{"formula": "Fe5Pd6Au", "sg": "Immm", "xc": "r²SCAN + spin-orbit coupling", "μ_orb of Au (spins ∥ a) [μ_B]": 0.035}
{"formula": "NbCoRhPt", "sg": "Pmmm, #47", "xc": "r²SCAN + spin-orbit coupling", "μ_orb of Nb (spins ∥ c) [μ_B]": 0.004, "μ_orb of Co (spins ∥ b) [μ_B]": 0.054}